| crystal | symmetry | case | method | remark | result |
|---|---|---|---|---|---|
| ordered Ga0.4Al0.6P | Cm | (010) face, 3.9 Å thick | LDA | doubtful: it includes the strain energy of another functional's geometry | surface formation energy 0.9 J/m² |
| Na8O9P2 | R-3 | - | HSE06 | - | calculated band-gap energy 3.7 eV |
| FrGeCl3 | Cmc21 | - | r2SCAN+rVV10 | - | phonon-renormalised electron mass (Fröhlich polaron) 1.170 m₀; large-polaron mass m_pol (holes) 0.354 m₀; electron Fröhlich coupling constant α 3.05; large electron polaron binding energy 76.7 meV; hole Fröhlich coupling constant α 1.96; large-polaron binding energy E_p (holes) 48.6 meV |
| Hg2SbF7 | C2/m | - | r2SCAN+D4 | - | D_calc 6.14 g/cc; formation energy with respect to competing phases -16 meV per atom |